DFT results

| Crystal | Theory | Work of separation (WoS) [J m-2] | Minimum interfacial distance [Å] | Dipole potential step across the interface [eV] |
|---|---|---|---|---|
| orthorhombic GeSe(100) on trigonal Te(10-10) | r2SCAN+rVV10 | 0.32 | 3.23 | -0.03 |